Computed values

r²SCAN with HSE06 band edges gives a Mg-for-Ga substitution in triclinic Al$_{3}$GaO$_{6}$ in #2 (in the growth regime where the defect forms most readily) (remark: further charges may be stable) an energy of formation for net charge 0 with the electron chemical potential at the VBM of 2.07 eV and an energy of formation for net charge -1 with the electron chemical potential at the VBM of 3.76 eV.
r²SCAN with HSE06 band edges predicts that a C-for-As substitution in monoclinic LaAs$_{2}$ (lanthanum diarsenide) in #9 (4a site at x = 0.2, y = 0.38, z = 0.1, growth conditions giving the lowest defect formation energy) has an energy of formation for net charge -1 with the electron chemical potential at the VBM of 4.33 eV.